Simulation summary

With r²SCAN, we obtain for an antimony atom occupying a zinc lattice site in sanmartinite (ZnWO4) (1 out of 4) a length of lattice vector a of 4.792 angstrom, a b of 5.704 angstrom, a c-axis lattice parameter of 5.045 angstrom, a mean distance between the dopant and its 6 nearest neighbours of 2.213 angstrom and a per-atom volume change ΔV/V0 of 4.806 %.
Calculations on a sulfur atom occupying a nitrogen lattice site in Y6In2NO (Fm-3m) (with 25% sulfur) with r²SCAN yield a length of lattice vector a of 9.667 angstrom, a mean distance between the dopant and its 6 nearest neighbours of 2.535 angstrom and a per-atom volume change ΔV/V0 of 2.780 %.